Computed values

Crystal  Space group  Theory  Unit cell volume [Å³]  Number of formula units Z
NiAu₃  I4/mmm  r²SCAN  126.4  2